{"formula": "RbNaZrF6", "sg": "P312", "xc": "hybrid DFT (HSE06)", "calculated smallest valence-to-conduction band gap at the same k-point [eV]": 9.317}
{"formula": "ordered CdS0.25Se0.75", "sg": "R3m", "case": "-1% biaxial strain in the (0001) plane", "xc": "hybrid DFT (HSE06)", "calculated smallest valence-to-conduction band gap at the same k-point [eV]": 1.515, "strain energy [meV/atom]": 1.603, "average of the two in-plane principal stresses (tension taken as positive) [GPa]": -0.920}
{"formula": "zircon-type HfSiO4", "case": "+1.5% uniaxial strain along [001]", "xc": "B3PW91", "calculated smallest valence-to-conduction band gap at the same k-point [eV]": 7.861, "strain energy [meV/atom]": 2.864, "uniaxial normal stress (compression negative) [GPa]": 5.827}
{"formula": "SrCaSn2O6", "sg": "P4/mmm", "case": "on the lattice of BaCaSn2O6", "xc": "DD-r2SCANH", "calculated smallest valence-to-conduction band gap at the same k-point [eV]": 4.220}
{"formula": "C10H5FN2", "sg": "P-1", "xc": "HSE06+D3(BJ)", "calculated smallest valence-to-conduction band gap at the same k-point [eV]": 3.295}
{"formula": "KAsF6", "sg": "C2/m", "case": "(010) surface, 11.5 Å film", "xc": "hybrid DFT (HSE06)", "calculated smallest valence-to-conduction band gap at the same k-point [eV]": 8.348}
{"formula": "ScTaN2O", "sg": "Ima2", "xc": "hybrid DFT (HSE06)", "calculated smallest valence-to-conduction band gap at the same k-point [eV]": 2.131}
{"formula": "InN", "sg": "F-43m", "case": "-4.5% biaxial strain in the (110) plane, other dimensions held", "xc": "HSE12s", "calculated smallest valence-to-conduction band gap at the same k-point [eV]": 0.937, "strain energy [meV/atom]": 78.87, "average of the two in-plane principal stresses (tension taken as positive) [GPa]": -19.35, "measured": "unstrained InN (zincblende, F-43m): band gap = 0.61 eV (direct)"}